Simulation summary

Crystal & Space group & Case & Theory & Result \\
\hline
Ag$_{3}$TeF & No. 146 & - & PBEsol & stiffness matrix element C13 32.37 GPa; stiffness matrix element C33 35.61 GPa; stiffness matrix element C44 13.55 GPa; Poisson's ratio (Hill) 0.373; longitudinal wave speed c$_{L}$ in a polycrystal 2.803 km/s; v$_{t}$ (polycrystal) 1.261 km/s \\
Na4BaP2 & R-3m & - & PBEsol & stiffness matrix element C13 14.81 GPa; stiffness matrix element C33 48.35 GPa; stiffness matrix element C44 16.87 GPa; Poisson's ratio (Hill) 0.244; longitudinal wave speed c$_{L}$ in a polycrystal 4.496 km/s; v$_{t}$ (polycrystal) 2.615 km/s \\
LaInS$_{2}$ & No. 160 & - & PBEsol & stiffness matrix element C13 28.20 GPa; stiffness matrix element C33 43.99 GPa; stiffness matrix element C44 15.56 GPa; Poisson's ratio (Hill) 0.327; longitudinal wave speed c$_{L}$ in a polycrystal 3.514 km/s; v$_{t}$ (polycrystal) 1.784 km/s \\
Hf$_{2}$WSb & No. 123 & - & PBEsol & stiffness matrix element C13 103.5 GPa; stiffness matrix element C33 239.4 GPa; stiffness matrix element C44 73.46 GPa; orientationally averaged unscreened plasma frequency 4.730 eV; unscreened plasma energy in the basal plane 4.018 eV; ħω_p,c 5.901 eV \\
Lu$_{6}$TeO$_{12}$ & No. 148 & - & r2SCAN & stiffness matrix element C13 95.24 GPa; stiffness matrix element C33 290.7 GPa; stiffness matrix element C44 89.46 GPa; Poisson's ratio (Hill) 0.285; longitudinal wave speed c$_{L}$ in a polycrystal 5.345 km/s; v$_{t}$ (polycrystal) 2.930 km/s \\
Al$_{2}$BP$_{2}$As & No. 156 & - & LDA & stiffness matrix element C13 52.33 GPa; stiffness matrix element C33 225.2 GPa; stiffness matrix element C44 47.11 GPa; Poisson's ratio (Hill) 0.258; hardness (Vickers, empirical estimate) 8.515 GPa; longitudinal wave speed c$_{L}$ in a polycrystal 7.456 km/s \\
ordered AlZr$_{0.5}$Ti$_{0.5}$ & No. 99 & - & PBEsol & stiffness matrix element C13 88.18 GPa; stiffness matrix element C33 143.3 GPa; stiffness matrix element C44 45.68 GPa; orientationally averaged unscreened plasma frequency 4.092 eV; unscreened plasma energy in the basal plane 4.614 eV; ħω_p,c 2.767 eV \\
MoPt & No. 123 & - & PBEsol & stiffness matrix element C13 208.6 GPa; stiffness matrix element C33 496.8 GPa; stiffness matrix element C44 205.2 GPa; Poisson's ratio (Hill) 0.278; longitudinal wave speed c$_{L}$ in a polycrystal 5.639 km/s; v$_{t}$ (polycrystal) 3.128 km/s \\
Pu$_{2}$Ir$_{3}$Rh$_{3}$B$_{4}$ & No. 191 & (1,1) superlattice & PBEsol & stiffness matrix element C13 195.5 GPa; stiffness matrix element C33 381.6 GPa; stiffness matrix element C44 141.2 GPa; largest single-site spin moment (m$_{max}$) 4.797 μB; Poisson's ratio (Hill) 0.295; longitudinal wave speed c$_{L}$ in a polycrystal 5.215 km/s \\
Ca$_{2}$CN$_{2}$H$_{2}$ & No. 164 & - & r2SCAN & stiffness matrix element C13 39.09 GPa; stiffness matrix element C33 133.4 GPa; stiffness matrix element C44 6.82 GPa; Poisson's ratio (Hill) 0.361; longitudinal wave speed c$_{L}$ in a polycrystal 6.346 km/s; v$_{t}$ (polycrystal) 2.955 km/s \\
NbIrZn & No. 187 & - & PBEsol & stiffness matrix element C13 108.8 GPa; stiffness matrix element C33 422.7 GPa; stiffness matrix element C44 30.98 GPa; orientationally averaged unscreened plasma frequency 5.580 eV; unscreened plasma energy in the basal plane 5.271 eV; ħω_p,c 6.151 eV \\
ordered Sc$_{0.5}$In$_{0.5}$N & No. 166 & - & PBEsol & stiffness matrix element C13 101.6 GPa; stiffness matrix element C33 358.1 GPa; stiffness matrix element C44 85.69 GPa; Poisson's ratio (Hill) 0.263; longitudinal wave speed c$_{L}$ in a polycrystal 7.219 km/s; v$_{t}$ (polycrystal) 4.095 km/s \\
BiGaO2S & P4mm & - & PBEsol & stiffness matrix element C13 62.43 GPa; stiffness matrix element C33 136.3 GPa; stiffness matrix element C44 31.16 GPa; Poisson's ratio (Hill) 0.316; longitudinal wave speed c$_{L}$ in a polycrystal 4.824 km/s; v$_{t}$ (polycrystal) 2.501 km/s \\
HgZnS2 & P63mc & - & PBEsol & stiffness matrix element C13 48.73 GPa; stiffness matrix element C33 123.7 GPa; stiffness matrix element C44 20.77 GPa; Poisson's ratio (Hill) 0.347; longitudinal wave speed c$_{L}$ in a polycrystal 3.966 km/s; v$_{t}$ (polycrystal) 1.917 km/s \\
Sr2TiGaN & P4/mmm & - & PBEsol & stiffness matrix element C13 31.57 GPa; stiffness matrix element C33 217.3 GPa; stiffness matrix element C44 45.25 GPa; largest single-site spin moment (m$_{max}$) 0.577 μB; orientationally averaged unscreened plasma frequency 2.553 eV; unscreened plasma energy in the basal plane 1.818 eV \\
TaIr & P4/mmm & - & HSE12s & stiffness matrix element C13 213.8 GPa; stiffness matrix element C33 549.7 GPa; stiffness matrix element C44 146.5 GPa; Poisson's ratio (Hill) 0.327; longitudinal wave speed c$_{L}$ in a polycrystal 4.884 km/s; v$_{t}$ (polycrystal) 2.477 km/s \\
Mg2CdZnTe4 & P-4m2 & - & LDA+U & stiffness matrix element C13 37.37 GPa; stiffness matrix element C33 57.21 GPa; stiffness matrix element C44 19.76 GPa; Poisson's ratio (Hill) 0.346; longitudinal wave speed c$_{L}$ in a polycrystal 3.607 km/s; v$_{t}$ (polycrystal) 1.752 km/s \\
Pb$_{2}$AuO$_{2}$I & No. 166 & - & r2SCAN & stiffness matrix element C13 44.52 GPa; stiffness matrix element C33 89.73 GPa; stiffness matrix element C44 4.98 GPa; Poisson's ratio (Hill) 0.421; longitudinal wave speed c$_{L}$ in a polycrystal 2.765 km/s; v$_{t}$ (polycrystal) 1.022 km/s \\
Mg$_{2}$CdZnS$_{4}$ & No. 156 & - & PBEsol & stiffness matrix element C13 44.83 GPa; stiffness matrix element C33 101.7 GPa; stiffness matrix element C44 16.45 GPa; Poisson's ratio (Hill) 0.358; longitudinal wave speed c$_{L}$ in a polycrystal 5.160 km/s; v$_{t}$ (polycrystal) 2.424 km/s \\
CaNiCu2 & R3m & - & PBEsol & stiffness matrix element C13 21.81 GPa; stiffness matrix element C33 100.8 GPa; stiffness matrix element C44 14.91 GPa; Poisson's ratio (Hill) 0.298; longitudinal wave speed c$_{L}$ in a polycrystal 4.596 km/s; v$_{t}$ (polycrystal) 2.467 km/s \\
Gd2Au2In & P4/mbm & - & r2SCAN & stiffness matrix element C13 67.40 GPa; stiffness matrix element C33 114.5 GPa; stiffness matrix element C44 45.26 GPa; largest single-site spin moment (m$_{max}$) 7.191 μB; Poisson's ratio (Hill) 0.314; longitudinal wave speed c$_{L}$ in a polycrystal 3.428 km/s \\
TiCr2AlC2 & P63/mmc & - & r2SCAN & stiffness matrix element C13 75.33 GPa; stiffness matrix element C33 329.0 GPa; stiffness matrix element C44 113.5 GPa; largest single-site spin moment (m$_{max}$) 1.802 μB; Poisson's ratio (Hill) 0.199; longitudinal wave speed c$_{L}$ in a polycrystal 7.915 km/s \\
K$_{2}$TeO$_{4}$ & No. 139 & - & PBEsol & stiffness matrix element C13 26.81 GPa; stiffness matrix element C33 102.5 GPa; stiffness matrix element C44 19.42 GPa; Poisson's ratio (Hill) 0.256; longitudinal wave speed c$_{L}$ in a polycrystal 5.452 km/s; v$_{t}$ (polycrystal) 3.123 km/s \\